Within r2SCAN+rVV10, MgAlB4 in P6/mmm, No. 191 is found to have a cell volume V of 53.28 Å³ and a number of formula units Z of 1.

Within PBEsol, ScPb2TaO6 in P4/mmm, No. 123 is found to have a unit cell volume of 133.2 Å³ and a number of atoms in the cell of 10.

Within r2SCAN, BaPbZr2O6 in R3, No. 146 is found to have a unit cell volume (hexagonal axes, 30 atoms) of 442.5 Å³.

Sr4SnN4 in C2/c, No. 15 was studied in r2SCAN, where its cell volume V equals 705.2 Å³, its number of atoms in the cell equals 36 and its volume per atom equals 19.59 Å³.

B2AlN3 in Imm2 was studied in SevenNet-l3i5 (machine-learned potential), where its volume of the unit cell (Z = 2) equals 88.48 Å³.

Fe2Co3Ni3 in P4mm, No. 99 was studied in EAM (force field), where its cell volume equals 89.42 Å³, its number of atoms in the cell equals 8 and its volume per atom equals 11.18 Å³.

B1 BaO was studied in r2SCAN+rVV10, where its unit cell volume equals 168.0 Å³ and its number of formula units Z equals 4.

Within r2SCAN+rVV10, BGaAl3As5 in Imm2, No. 44 is found to have a unit-cell volume of 416.0 Å³ and a number of formula units Z of 2.

Within r2SCAN, Mg2PtPd in Fm-3m, No. 225 is found to have a volume of the conventional unit cell (16 atoms) of 248.2 Å³.

Within r2SCAN, CaGa2Te4 in I422, No. 97 is found to have a unit-cell volume of 443.9 Å³, a number of formula units Z of 2 and a volume per atom of 31.71 Å³.

In2Ga3AlSb6 in P3m1, No. 156 was studied in PBE, where its unit cell volume (Z = 1) equals 386.2 Å³.

Zr2Ru3Ni in R-3m was studied in SevenNet-l3i5 (machine-learned potential), where its cell volume V (hexagonal axes) equals 288.4 Å³, its number of formula units Z equals 3 and its volume per atom equals 16.02 Å³.

NiAs-type NiBi was studied in r2SCAN, where its unit cell volume equals 76.92 Å³ and its number of atoms in the cell equals 4.

In in I4_1/amd, No. 141 was studied in PET-OMat-S (machine-learned potential), where its unit-cell volume (4 atoms) equals 114.3 Å³.

CrTcF7 in Cmmm, No. 65 was studied in r2SCAN+U, where its volume of the unit cell equals 471.6 Å³ and its number of formula units Z equals 4.

Within r2SCAN+rVV10, TlYS2 in R-3m, No. 166 is found to have a volume of the conventional unit cell (hexagonal axes) of 309.5 Å³ and a number of formula units Z of 3.